{"compound": "Nb2SeS3Br4", "space_group": "Cm, monoclinic", "method": "SCAN", "remark": "doubtful: it includes the strain energy of another functional's geometry", "energy of mixing ΔE_mix (reference states: NbSe2Br2 and NbS2Br2, both in space group C2/m) [meV/atom]": 5.14}